| compound | symmetry | theory | specific heat capacity at constant volume cV (T = 298 K) [kJ/(kg K)] |
|---|---|---|---|
| FeLaO6SnSr | Pc | r2SCAN+U | 0.408 |
| hexagonal barium bromide | - | r2SCAN+rVV10 | 0.248 |
| AgNa3S2 | Ibam | DFT (r2SCAN) | 0.583 |
| Cr2S3 (chromium(III) sulfide) | P21/m | DFT (r2SCAN) | 0.545 |